Computed values

DFT-r2SCAN run on orthorhombic BaAgScSe2S (Cmcm) finished: average LO phonon energy = 21 meV
DFT-r2SCAN run on trigonal CaPdSeO6 (P312) finished: average LO phonon energy = 60 meV
DFT-r2SCAN run on BaSi7N10 (Pc) finished: average LO phonon energy = 53 meV
DFT-r2SCAN run on trigonal CaZn2P2 (P-3m1) finished: average LO phonon energy = 40 meV
DFT-r2SCAN run on cubic ordered Mg0.75Cd0.25S (P-43m) finished: average LO phonon energy = 46 meV
DFT-r2SCAN run on LaMgAuP2 (P3m1) finished: average LO phonon energy = 33 meV
DFT-r2SCAN run on monoclinic LaSc3S6 (P21/m) finished: average LO phonon energy = 43 meV
DFT-r2SCAN run on trigonal BaZrWO6 (P-31c) finished: average LO phonon energy = 61 meV
DFT-r2SCAN run on rhombohedral Li8PtO6 (R-3) finished: average LO phonon energy = 77 meV
r²SCAN+rVV10 and r²SCAN run on BeCdSn2As4 (I-4) finished: average LO phonon energy = 27 meV
DFT-r2SCAN run on tetragonal Sr2Ca2P2O (I4/mmm) finished: average LO phonon energy = 38 meV
r²SCAN+rVV10 and r²SCAN run on Rb2PtSe2 (Immm) finished: average LO phonon energy = 15 meV
r²SCAN+rVV10 and r²SCAN run on ZnGa2Te2Se2 (C2) finished: average LO phonon energy = 27 meV
DFT-r2SCAN run on tetragonal ordered Ge0.5Si0.5S2 (I-4) finished: average LO phonon energy = 43 meV
DFT-r2SCAN run on Sr5Ca3Si4 (Pm) finished: average LO phonon energy = 28 meV
DFT-r2SCAN run on tetragonal La2Ag2O2TeS (P4mm) finished: average LO phonon energy = 35 meV